Tl₃Mn₂PaS₆ (C2/m) by r2SCAN => mean spins with what they induce (Mn) 5 μB
V3Cr2Al2 (R-3m) by r2SCAN => mean spins with what they induce (Cr) 2.39 μB
TiTaCo2 (P4/mmm) by r2SCAN => mean spins with what they induce (Co) 1.41 μB
K3In3RhO8 (R-3m) by r2SCAN => mean spins with what they induce (Rh) 1 μB
Ti2MoMn (P4/mmm) by r2SCAN (remark: With all its spins parallel, the crystal lies 33 meV per spin above this order in r2SCAN, which is far more than in the model. So its spins don't follow the model, and none of these values can be relied on) => mean spins with what they induce (Mn) 2.82 μB
La₂CuPtO₆ (C2/m) by r²SCAN+U => mean spins with what they induce (Cu) 1 μB
Rb₂NaCrI₆ (C2/m) by r²SCAN+U+rVV10 => mean spins with what they induce (Cr) 3 μB
β-chromium(II) diphosphate by r²SCAN+U => mean spins with what they induce (Cr) 4 μB
YTi₆Ge₄ (R3̄m) by r2SCAN => mean spins with what they induce (Ti) 1.02 μB
CaRh₃Cu₂ (P6/mmm) by r2SCAN => mean spins with what they induce (Rh) 0.47 μB
Sr₃BiMnO₆ (P2₁/c) by r2SCAN => mean spins with what they induce (Mn) 3.86 μB
Ba₂CrTaS₆ (R3̄m) by r2SCAN => mean spins with what they induce (Cr) 2.93 μB